Crystal & Symmetry & Functional & Remark & Result \\
\hline
In2LiAgSe4 & I-4 & hybrid DFT (HSE06) & - & unit cell volume (Z = 2) 437.1 Å³; volume per atom 27.32 Å³ \\
C40 NbSi2 & P6222 & r2SCAN+rVV10 & - & unit cell volume 130.4 Å³; number of formula units Z 3 \\
face-centered cubic Au & - & DFT (r2SCAN) & - & unit cell volume (4 atoms) 70.26 Å³ \\
Zr3P4 & I-43d & SevenNet-l3i5 (machine-learned potential) & - & unit cell volume (28 atoms) 492.8 Å³; volume per atom 17.60 Å³ \\
PtFe3B4 & Imm2 & MACE-MPA-0 (machine-learned potential) & doubtful: it relaxed to a cell whose proportions differ from the given one's by over 8% & unit cell volume (16 atoms) 139.2 Å³ \\
Sr2MnZrO6 & I4/m & r2SCAN+U & - & unit cell volume (20 atoms) 247.6 Å³ \\
YB2C2 & I4/mcm & r2SCAN+D3(BJ) & - & unit cell volume (20 atoms) 202.2 Å³ \\
CrGe & P2_13 & HISS & doubtful & unit cell volume (8 atoms) 134.7 Å³; volume per atom 16.84 Å³ \\
CuPt5Ag2 & I4/mmm & DFT (PBEsol) & - & unit cell volume 239.2 Å³; number of formula units Z 2 \\
Bi2Sc4PSe & P2/m & DFT (r2SCAN) & - & unit cell volume (Z = 1) 184.5 Å³; volume per atom 23.06 Å³ \\
UPS & P4/nmm & hybrid DFT (HSE06) & doubtful & unit cell volume 119.2 Å³; number of atoms in the cell 6 \\
SnGe4Si7 & P3m1 & vdW-DF2 & - & unit cell volume (12 atoms) 289.3 Å³; volume per atom 24.10 Å³ \\
MnCr2TiSe6 & R3 & PET-OMat-S (machine-learned potential) & - & unit cell volume (hexagonal axes, Z = 3) 621.8 Å³ \\
AuNi5 & P4/mmm & DFT (PBEsol) & - & unit cell volume (6 atoms) 69.51 Å³ \\
B1 ScN & - & DFT-LDA & - & unit cell volume 86.99 Å³; number of formula units Z 4; volume per atom 10.87 Å³ \\
Ge3Te4 & Fd-3m & r2SCAN+rVV10 & - & unit cell volume 1693 Å³; number of formula units Z 8 \\
HfSi & Fm-3m & MS2 & - & unit cell volume 151.0 Å³; number of atoms in the cell 8 \\
FeN & F-43m & DFT (r2SCAN) & - & unit cell volume (8 atoms) 87.60 Å³; volume per atom 10.95 Å³ \\
Zr7HfN8 & I4/mmm & DFT (PBE) & - & unit cell volume 386.2 Å³; number of formula units Z 2 \\
PuNiSrO6 & C2/c & r2SCAN+U & - & unit cell volume (Z = 4) 511.9 Å³ \\
InTi2Te4 & P2/m & HISS & - & unit cell volume (7 atoms) 217.8 Å³; volume per atom 31.11 Å³ \\
Ga4NP2As & P-4m2 & DFT (PBEsol) & - & unit cell volume (8 atoms) 145.2 Å³ \\
LaIrGa3 & I4mm & DFT (PBEsol) & - & unit cell volume 194.1 Å³; number of atoms in the cell 10; volume per atom 19.41 Å³ \\
AuCu4Tm & F-43m & DFT (r2SCAN) & - & unit cell volume 344.4 Å³; number of formula units Z 4 \\
VMoF6 & R-3 & DFT (r2SCAN) & - & unit cell volume (hexagonal axes) 314.9 Å³; number of formula units Z 3; volume per atom 13.12 Å³ \\
Sr3BaP2Br2 & Cm & DFT (r2SCAN) & - & unit cell volume 533.8 Å³; number of atoms in the cell 16 \\
AgScSb2 & P4/nmm & DFT (r2SCAN) & - & unit cell volume (8 atoms) 182.6 Å³ \\
BiMg2I & R-3m & DFT (PBE) & - & unit cell volume (hexagonal axes, Z = 3) 445.1 Å³ \\
BiPt4Pd2 & C2/m & DFT (r2SCAN) & - & unit cell volume 230.2 Å³; number of atoms in the cell 14 \\
BiSbSe3 & Pmn21 & r2SCAN+D3(BJ) & - & unit cell volume (Z = 4) 563.0 Å³; volume per atom 28.15 Å³ \\
ZnNa2Ge & Cmcm & PET-MAD-S 1.6 (machine-learned potential) & - & unit cell volume (Z = 4) 365.7 Å³; volume per atom 22.86 Å³ \\
NbTiN2 & C2/m & PET-OMAD-S (machine-learned potential) & - & unit cell volume 238.3 Å³; number of atoms in the cell 24 \\